DFT results

According to PET-MAD-S 1.6 (machine-learned potential), AsC2SeZr4 (P-6m2) has a formation energy per atom of -1.32 eV per atom. At the r2SCAN meta-GGA level, the iron gold chromium sulfide FeAu2CrS4 (P-3m1) shows a formation energy per atom of -0.54 eV per atom. According to r2SCAN meta-GGA, C3MgN2Ti4 (R-3m) has a formation energy per atom of -1.20 eV per atom. At the HSE06 hybrid DFT level, the nickel tin silicide Ni12SnSi3 (P4/mmm) shows a formation energy per atom of -0.33 eV per atom. At the SCAN level, the yttrium boride YB12 (Fm-3m) (remark: doubtful: it includes the strain energy of another functional's geometry) shows a formation energy per atom of -0.26 eV per atom. According to MACE-MPA-0 (machine-learned potential), intermetallic TiTa2W3 (P2/m) has a formation energy per atom of -0.05 eV per atom. At the MS-B86bl level, the titanium telluride TiTe (P4/nmm) (remark: doubtful: it includes the strain energy of another functional's geometry) shows a formation energy per atom of -0.72 eV per atom. According to r2SCAN meta-GGA, PdPt3Ge2 (Pmc21) has a formation energy per atom of -0.43 eV per atom. According to r2SCAN meta-GGA, intermetallic CaPtSn (P-62m) has a formation energy per atom of -0.96 eV per atom. According to r2SCAN meta-GGA, Li2SnF6 (P-31m) has a formation energy per atom of -3.01 eV per atom. At the r2SCAN+rVV10 level, the potassium aluminum antimonide K6AlSb3 (P2_1/m) shows a formation energy per atom of -0.58 eV per atom. According to DFT (PBEsol), intermetallic ScAgGa (P-6m2) has a formation energy per atom of -0.50 eV per atom. At the r2SCAN meta-GGA level, the scandium nickel germanide ScNi6Ge4 (R-3m) shows a formation energy per atom of -0.36 eV per atom. At the r2SCAN meta-GGA level, the lead tin oxide PbSnO4 (I-4) shows a formation energy per atom of -0.98 eV per atom. According to RPA@r2SCAN, the hafnium zirconium tantalum nitride Hf2ZrTaN4 (P3m1) has a formation energy per atom of -1.60 eV per atom. According to DFT (PBEsol), MnFe4 (C2/m) has a formation energy per atom of 0.04 eV per atom.